Computed values

crystal & space group & functional & result \\
\hline
trigonal Hf4TiS6Se4 & P3m1 & PET-OMat-S+D3(BJ) (machine-learned potential) & cell volume V 329.5 Å³; number of atoms in the cell 15 \\
hexagonal nickel monoaluminide & P-6m2 & r2SCAN meta-GGA & conventional cell volume 24.35 Å³; number of formula units Z 1; volume per atom 12.17 Å³ \\